First-principles data

Ag2CdGeO4 (Pc) / DFT (r2SCAN) / unit cell volume (16 atoms): 238.7 Å³
MoCa2O5 (I4mm, No. 107) / AM05 / unit cell volume (Z = 2): 288.6 Å³
MnInO3 (R3m) / DFT (r2SCAN) / unit cell volume (hexagonal axes): 172.9 Å³ / number of formula units Z: 3 / volume per atom: 11.53 Å³
InNi2Zr2 (P42/mnm, No. 136) / DFT (r2SCAN) / unit cell volume: 342.2 Å³ / number of formula units Z: 4
Pt2YGdSb2 (R3m, No. 160) / PET-OMat-S (machine-learned potential) / unit cell volume (hexagonal axes, Z = 3): 439.9 Å³
Nb2VSiGe5 (C2) / DFT-PBEsol / unit cell volume: 271.9 Å³ / number of atoms in the cell: 18
IrFeSr4O8 (Cmmm, No. 65) / DFT (r2SCAN) / unit cell volume (28 atoms): 386.7 Å³
PdK2F6 (P-3m1, No. 164) / DFT (r2SCAN) / unit cell volume (9 atoms): 130.3 Å³
Bi4Se3Te3 (C2, No. 5) / optB86b-vdW / unit cell volume: 630.6 Å³ / number of formula units Z: 2 / volume per atom: 31.53 Å³
SnHgCu2Se3S (Cm, No. 8) / hybrid DFT (HSE06) / unit cell volume (16 atoms): 384.8 Å³
Mg4SeTe3 (P3m1, No. 156) / DFT-PBE / unit cell volume: 259.9 Å³ / number of atoms in the cell: 8 / volume per atom: 32.48 Å³
VGeSi (F222, No. 22) / DFT (r2SCAN) / unit cell volume: 323.8 Å³ / number of formula units Z: 8